{"formula": "CdPd2Mg", "sg": "Fm-3m, #225", "xc": "PET-OMat-S (machine-learned potential)", "average volume per atom [Å³ per atom]": 17.0}
{"formula": "calcium zinc oxysulfide", "sg": "P63mc, #186", "case": "F_O, in the growth environment that most promotes this defect", "xc": "r²SCAN with HSE06 band edges", "defect formation energy of the +1 charge state for E_F at the valence band edge [eV]": -1.46, "defect formation energy of the -1 charge state for E_F at the valence band edge [eV]": 5.32}
{"formula": "Hf3Co8Ni", "sg": "R3m", "xc": "r2SCAN", "shear modulus [GPa]": 63.6, "elastic modulus [GPa]": 171, "Poisson's ratio": 0.34, "density ρ [g/cc]": 11.3, "incompressibility K [GPa]": 182, "elastic anisotropy (universal index)": 0.13}
{"formula": "SrZn2Ti2O7", "sg": "Imm2", "xc": "r2SCAN", "average volume per atom [Å³ per atom]": 12.2}
{"formula": "Ru2NbPr", "sg": "P4/mmm, #123", "xc": "r2SCAN", "formation energy from the elements [eV atom⁻¹]": -0.18}
{"formula": "GaBiTeO6", "sg": "P312, #149", "case": "Mg_Ga, in the growth environment that most promotes this defect", "xc": "r²SCAN with HSE06 band edges", "defect formation energy of the 0 charge state for E_F at the valence band edge [eV]": 1.52, "defect formation energy of the -1 charge state for E_F at the valence band edge [eV]": 1.54}
{"formula": "Sn3AgZr5", "sg": "P63/mcm, #193", "xc": "r2SCAN", "axial strain ε_a (%) at a volume strain of 1%": 0.32, "linear strain along c (%) per 1% increase in volume": 0.36}
{"formula": "tin monoxide", "sg": "P21/c, #14", "lab value": "SnO (P4/nmm): band gap 0.7 eV (indirect, optical absorption)", "xc": "r²SCAN+rVV10", "computed VBM–CBM gap [eV]": 1.37}
{"formula": "corundum-structured Ga2O3(0001)/Rh(111) interface", "xc": "r²SCAN+rVV10 with HSE06 band edges", "Schottky barrier Φ_n [eV]": 1.87}
{"formula": "MoMgN2", "sg": "P63/mmc, #194", "case": "V_N, in the growth environment that most promotes this defect", "xc": "r²SCAN with HSE06 band edges", "defect formation energy of the +1 charge state for E_F at the valence band edge [eV]": 1.27, "defect formation energy of the 0 charge state for E_F at the valence band edge [eV]": 1.53, "defect formation energy of the -1 charge state for E_F at the valence band edge [eV]": 2.19, "defect formation energy of the -2 charge state for E_F at the valence band edge [eV]": 3.73, "defect formation energy of the -3 charge state for E_F at the valence band edge [eV]": 5.60}
{"formula": "C7H8BrCuNO", "sg": "P-1, #2", "xc": "r²SCAN+rVV10", "dE_g/dP [meV/GPa]": -35.6, "computed derivative of the band gap with respect to ln V [eV]": 0.47, "computed direct band gap deformation potential ∂E_g,dir/∂ln V [eV]": 0.46, "incompressibility K [GPa]": 13.3}
{"formula": "lithium iron(III) pyrophosphate", "sg": "P21, #4", "xc": "r²SCAN+U and HSE06", "remark": "signs depend on the cell's orientation", "piezoelectric tensor component e14 [C/m2]": 0.14, "piezoelectric tensor component e16 [C/m2]": 0.17, "piezoelectric tensor component e21 [C/m2]": 0.34, "piezoelectric tensor component e22 [C/m2]": 0.15, "piezoelectric tensor component e23 [C/m2]": 0.23, "piezoelectric tensor component e25 [C/m2]": -0.01}
{"formula": "2H-tungsten diselenide", "case": "Mo_W-H_i pair", "xc": "HSE06", "E_b (Mo_W^{0} + H_i^{+} ⇌ (Mo_W–H_i)^{+}, energy cost of separating the pair) [eV]": 0.00, "E_b (Mo_W^{0} + H_i^{0} ⇌ (Mo_W–H_i)^{0}, energy cost of separating the pair) [eV]": 0.25}
{"formula": "CrK3Rb3Br8", "sg": "C2/m, #12", "xc": "r²SCAN+U+rVV10", "electron effective mass m_n* (density of states) [mₑ]": 5.4, "electron effective density of states (Nc) at 300 K [cm^-3]": 3.2e+20, "energy distance to the next-lowest conduction band with the same spin orientation [eV]": 1.31, "separation between E_c↑ and E_c↓ [eV]": 1.54, "effective mass of a hole (m*_h) [mₑ]": 24, "density of states effective mass of holes [mₑ]": 7.2}
{"formula": "VYO3", "sg": "C2/c, #15", "xc": "r²SCAN+U", "d_NN(V–O) [Å]": 1.94, "d_NN(Y–O) [Å]": 2.23}
{"formula": "Al2Cu3Y", "sg": "P6/mmm, #191", "xc": "r2SCAN", "cell length a [Å]": 5.251, "c-axis length [Å]": 3.945}
{"formula": "Cu3Pd4Fe2", "sg": "C2/m, #12", "xc": "r2SCAN", "DOS at the Fermi level [per eV per atom]": 0.43}
{"formula": "Sr3Mg4Ga4", "sg": "Immm", "xc": "r2SCAN", "ε_1 at 633 nm": -5.3, "imaginary part of the dielectric constant at a wavelength of 633 nm": 11}
{"formula": "Al7GaLa2", "sg": "P-4m2, #115", "xc": "r2SCAN", "ε_2 at 3 eV excluding the intraband (Drude) term": 19, "ε_2 at 5 eV excluding the intraband (Drude) term": 6.7}
{"formula": "MnN", "sg": "I4/mmm", "xc": "HSE06", "magnetization M [μB/atom]": 0.00}
{"formula": "Ca2RhGe2", "sg": "P4/mbm", "xc": "r2SCAN", "ħω_p (intraband, unscreened) [eV]": 2.68, "lowest unscreened intraband plasma energy over electric-field directions [eV]": 2.56, "lowest plasmon frequency [eV]": 14.54, "solar-weighted absorptance of an optically thick sample [%]": 52, "VLT (10 nm film) [%]": 23, "width of the energy range where the principal components of Re ε differ in sign [eV]": 0.00}
{"formula": "GeAsSe", "sg": "Pnna, #52", "case": "biaxial ε_∥ = -3%, (001) plane", "xc": "rVV10", "energy relative to the unstrained structure [meV/atom]": 12.90, "average in-plane stress (tensile positive) [GPa]": -2.712}
{"formula": "U2O3Br4", "sg": "C2/m, #12", "xc": "r²SCAN+rVV10", "VB1–VB2 splitting in the spin channel of the VBM [eV]": 0.00}
{"formula": "V2Ca2SrO8", "sg": "R-3, #148", "xc": "r2SCAN", "shear modulus [GPa]": 42.8, "elastic modulus [GPa]": 112, "Poisson's ratio": 0.31, "density ρ [g/cc]": 3.89, "incompressibility K [GPa]": 98.0, "elastic anisotropy (universal index)": 0.77}